{"compound": "Y3MgIn2", "space_group": "#65", "method": "r²SCAN", "modulus of rigidity [GPa]": 32.0, "modulus of elasticity [GPa]": 80.9, "Poisson's ratio": 0.27, "mass density [g/cm^3]": 5.40, "K [GPa]": 57.4, "universal anisotropy factor AU": 2.6}
{"compound": "In3Sb", "space_group": "#47", "method": "r²SCAN+rVV10", "bulk modulus K [GPa]": 43}
{"compound": "Sm2HfS5", "space_group": "#62", "method": "r²SCAN", "VB1–VB2 splitting [eV]": 0.17}
{"compound": "EuIn4", "space_group": "#12", "method": "r²SCAN", "local magnetic moment on Eu [μ_B]": 6.93}
{"compound": "Co3Ir2Pt2", "space_group": "#12", "method": "r²SCAN", "bulk resistivity times mean free path along the axis where the product is largest [×10⁻¹⁶ Ω m²]": 11.7, "transport spin polarization [%]": -23}
{"compound": "Pt4SSe6Te", "space_group": "#156", "method": "HSE06+D3(BJ)", "remark": "doubtful: it relaxed to a cell whose proportions differ from the given one's by over 8%", "formation energy per atom [eV/atom]": -0.46}
{"compound": "glassy ZrSiOx (Zr:Si = 64:36)", "method": "r²SCAN+rVV10", "remark": "a learned potential made the glass", "ε∞": 3.75, "zero-frequency dielectric constant": 14.8}
{"compound": "Cs4NpO5", "space_group": "I4", "method": "r²SCAN+U", "oxygen 2p occupation number per atom": 4.8, "O 2p-band center vs. VBM (occupied states) [eV]": -1.65}
{"compound": "Ag3Au", "space_group": "#139", "method": "r²SCAN", "imaginary part of the interband dielectric function at 3 eV": 2.5, "imaginary part of the interband dielectric function at 5 eV": 4.3}
{"compound": "BaVO3Cl", "space_group": "Pnma", "system": "N substituting for O (2-fold site), 1 in 24", "method": "GGA-PBEsol", "total spin moment per cell [μ_B]": 1, "maximum spin magnetic moment on a single atom [μ_B]": 0.407}
{"compound": "Ta5N3", "space_group": "#36", "method": "r²SCAN", "magnetic moment [μB per atom]": 0.00}
{"compound": "K2TlPuCl6", "space_group": "#14", "method": "r²SCAN+U", "EFG tensor eigenvalue Vzz for K [×10²¹ V/m²]": 1.15, "EFG asymmetry (K)": 0.67, "K NQCC (absolute value) [MHz]": 1.68, "highest-frequency K NQR line [MHz]": 0.899, "EFG tensor eigenvalue Vzz for Tl [×10²¹ V/m²]": -4.32, "EFG asymmetry (Tl)": 0.58}